Computed values

* In₃Al₂P₄As (#5): PET-OMAD-S (machine-learned potential) unit cell volume 474.7 Å³, number of atoms in the cell 20
* InGaTe₂ (#187): PBE+D3(BJ) unit cell volume 260.0 Å³, number of formula units Z 2
* Ba3CaRh8In4 (R-3m): GGA-PBEsol unit cell volume (hexagonal axes) 1173 Å³, number of atoms in the cell 48
* Rb₂MgClBr₃ (#71): PET-OMAD-S (machine-learned potential) unit cell volume 444.4 Å³, number of formula units Z 2